First-principles data

ZnSb4N6H18S7 (space group P-1, No. 2) / r2SCAN+rVV10 shifted to the HSE06 gap / principal index of refraction at λ = 589 nm with vibration direction 7° from c: 2.49 / refractive index n at 38° from [100] (λ = 589 nm): 2.59 / refractive index at 589 nm in a direction 49° from the b axis: 2.71
In2CaSb2 (space group P63/mmc, No. 194) / r2SCAN+rVV10 / EFG Vzz (Ca): 0.53 ×10²¹ V/m² / asymmetry parameter η of the Ca EFG tensor: 0.00 / Ca quadrupolar coupling magnitude: 0.523 MHz / highest pure quadrupole resonance frequency of calcium: 0.112 MHz / EFG Vzz (In): -8.85 ×10²¹ V/m² / asymmetry parameter η of the In EFG tensor: 0.00
CoKRb2F6 (space group C2/m, No. 12) / r2SCAN+U / Rb 4p orbital occupancy per atom: 6.0 / centroid of the occupied Rb 4p PDOS (E_VBM = 0): -7.82 eV / K 3p orbital occupancy per atom: 6.0 / centroid of the occupied K 3p PDOS (E_VBM = 0): -9.99 eV / Co 3d orbital occupancy per atom: 6.6 / centroid of the occupied Co 3d PDOS (E_VBM = 0): -4.16 eV
AuCa2Si (space group R3m, No. 160) / r2SCAN+rVV10 / EFG Vzz (Si): 1.01 ×10²¹ V/m² / asymmetry parameter η of the Si EFG tensor: 0.00
RhRu (space group Pmma, No. 51) / r2SCAN / magnetization M: 0.0 μ_B/atom
Sr4PN3 (space group Cm) / PBEsol / transverse sound velocity vt of the polycrystalline aggregate: 2.392 km/s / elastic Debye temperature θD: 274.7 K
Cs3TlF4 (space group R3m) / PET-MAD-S 1.6 (machine-learned potential) / frequency of the lowest Γ-point optical mode (negative values denote imaginary frequencies): 27.56 1/cm
In4As3P (space group P-43m), O on As's site, in the growth that favours it most / r2SCAN+rVV10 with HSE06 band edges / defect formation energy at mid-gap: 1.48 eV
CuNi4Ba2Si4 (space group C2/m, No. 12) / r2SCAN / Ba 5p orbital occupancy per atom: 6.0 / centroid of the occupied Ba 5p PDOS (EF = 0): -13.68 eV / Ni 3d orbital occupancy per atom: 8.9 / centroid of the occupied Ni 3d PDOS (EF = 0): -2.38 eV / Cu 3d orbital occupancy per atom: 9.7 / centroid of the occupied Cu 3d PDOS (EF = 0): -3.68 eV
NiH3IO6·6H2O (space group Pc) / r2SCAN+rVV10 / EFG Vzz (Ni): 1.69 ×10²¹ V/m² / asymmetry parameter η of the Ni EFG tensor: 0.93 / Ni quadrupolar coupling magnitude: 6.61 MHz / highest pure quadrupole resonance frequency of nickel: 3.75 MHz / EFG Vzz (I): 17.0 ×10²¹ V/m² / asymmetry parameter η of the I EFG tensor: 0.71
WGaSrO5 (space group C2/c, No. 15) / r2SCAN+U / average volume per atom: 14 Å³ per atom
Ni2HfCa (space group P4/mmm, No. 123) / PET-OMat-S (machine-learned potential) / C44: 27.78 GPa / Poisson's ratio (Voigt–Reuss–Hill average): 0.290 / longitudinal sound velocity vl (polycrystalline): 3.934 km/s / transverse sound velocity vt of the polycrystalline aggregate: 2.138 km/s / elastic Debye temperature θD: 270.6 K
Lu2Mg2O5 (space group P63/mmc, No. 194) / PBEsol / C13: 65.57 GPa / C33: 215.2 GPa / C44: 50.81 GPa / optical transition energy (median): 8.669 eV / Poisson's ratio (Voigt–Reuss–Hill average): 0.323 / longitudinal sound velocity vl (polycrystalline): 5.584 km/s
Mg5SeS4 (space group I4/mmm, No. 139), at 300 K / r2SCAN / lattice thermal conductivity along the a axis: 8.4 W/m·K / b-axis lattice thermal conductivity: 8.4 W/m·K / phonon thermal conductivity parallel to c: 5.8 W/m·K
IrAg8 (space group I4/mmm), neutral Ag vacancy (next to 10 Ag and 2 Ir), 27-atom cell / r2SCAN / DOS near EF (about ±0.4 eV): 0.460 states/eV per atom
CoMoTi4 (space group Cmmm, No. 65) / LDA / DOS near EF (about ±0.2 eV): 1.434 states/eV per atom